Simulation summary

According to r2SCAN, CaMg6In2 in P4/mmm, no. 123 has a bulk modulus of 40 GPa.
At the r²SCAN + SOC level, holes in molybdic anhydride in Pc, no. 7 shows a Seebeck coefficient at 300 K (doping 1e+18 per cm³) of 655 μV/K, a Seebeck coefficient at 300 K (doping 1e+19 per cm³) of 457 μV/K, a Seebeck coefficient at 300 K (doping 1e+20 per cm³) of 258 μV/K and a Seebeck coefficient at 300 K (doping 1e+21 per cm³) of 71 μV/K.
According to r²SCAN+U, Ti3NbO8 in C2/m, no. 12 has an electron mass (at 44° from c) of 0.75 m_e, an electron mass (along b) of 1.3 m_e and an electron mass (at 44° from the normal to the bc plane) of 2.4 m_e.
According to r2SCAN, lithium triniobate in C2/c, no. 15 (remark: without LO-TO splitting) has a top optical phonon of 891 cm⁻¹.